With PBEsol+D3, we obtain for LiAgSO$_4$ (I$\bar{4}$) an atomic volume of 13.7 A^3/atom.
With r2SCAN, we obtain for Ti4Ni2P3 (Amm2) a main component V$_{zz}$ of the EFG tensor at Ni of 1.26 ×10²¹ V/m², a Ni quadrupolar asymmetry parameter η$_Q$ of 0.61, an absolute value of eQV_zz/h at the nickel nucleus of 4.92 MHz and a maximum nickel nuclear quadrupole resonance (NQR) frequency of 2.61 MHz.
With r2SCAN with spin–orbit coupling, we obtain for KCuVCl$_5$ (C2/c) a magnetic polarization J (spin only) of 0.12 T.
With r2SCAN+rVV10 with HSE06 band edges, we obtain for Zn on Se's site in MgZnSe2 (Pmn21) (site 2a at 0 0.43 0.13) an emission FWHM at 300 K for electron capture in charge state +2 of 0.44 eV.
With Boltzmann equation in r2SCAN+rVV10, we obtain for chalcopyrite CdSnAs$_2$ (remark: without scattering by electrons) a ratio of maximum to minimum directional lattice thermal conductivity at 300 K from the Boltzmann transport equation with the r2SCAN functional of 1.00, a smallest principal value of the lattice thermal conductivity tensor at 300 K from the Boltzmann transport equation with r²SCAN of 7.96 W/mK and an isotropically averaged lattice contribution to the thermal conductivity at 300 K (vdW-corrected r2SCAN) of 8 W/mK. Experiment gives CdSnAs2 (I-42d) a thermal conductivity of 4 W/(m K) (chalcopyrite, 300 K).
Calculations on CaPd$_5$In$_2$ (Immm) with r2SCAN yield an absolute value of eQV_zz/h at the indium nucleus of 282 MHz and a maximum indium nuclear quadrupole resonance (NQR) frequency of 47.0 MHz.
Calculations on CaNi$_2$AsP (I4mm) with r2SCAN yield a reflectance trough wavelength of 610 nm and a reflectance at the dip of 43 %.
With HSE06 with spin–orbit coupling, we obtain for the interface of Ge with Zn$_{0.625}$Cd$_{0.375}$S$_{0.375}$Se$_{0.625}$, coherently strained to (110)-oriented GaAs (remark: this method failed a lab check: barrier for electrons) a conduction band step from Ge to Zn$_{0.625}$Cd$_{0.375}$S$_{0.375}$Se$_{0.625}$ of -0.182 eV.
With r2SCAN, we obtain for FeRu$_2$Ir$_9$ (P4/mmm) a ρ × λ (worst axis) of 12.7 ×10⁻¹⁶ Ω m².
With r2SCAN, we obtain for ScAuGa (P-62m) a CIE 1976 lightness of 79, a CIELAB a* of 0.00, a CIELAB b* of 3 and a CIELAB chroma C* of 3.
Calculations on MgHfO$_3$ (R$\bar{3}$) with PBEsol (remark: doubtful) yield a hole conductivity effective mass (directional harmonic mean) of 2.082 m0.
With PBEsol, we obtain for BaAu$_3$Ni$_2$ (P6/mmm) an elastic constant C$_{33}$ of 199.4 GPa, an elastic constant C$_{44}$ of 60.03 GPa, a Poisson's ratio (Voigt–Reuss–Hill average) of 0.325, a speed of sound (longitudinal, polycrystalline) of 3.767 km/s, a polycrystalline shear wave velocity of 1.918 km/s and an elastic-constant Debye temperature T$_D$ of 241.9 K.
Calculations on HfGe$_{11}$N$_{16}$ (Pm) with r2SCANh yield a formation energy per atom of -0.28 eV atom⁻¹.
Calculations on a statistically disordered mixed crystal of Cu$_2$HgSiSe$_{1.5}$S$_{2.5}$ (Pmn2$_1$) with HSE06 yield a calculated E$_g$ bowing factor of 0.02 eV.
Calculations on Ac$_3$AgCo$_2$O$_9$ (Cc) with r2SCAN+U yield a formation energy per atom of -2.34 eV atom⁻¹.
With r2SCAN, we obtain for Ca7Pt2Au2 (Imm2) a NN Ca–Pt separation of 2.91 Å and a NN Ca–Au separation of 3.03 Å.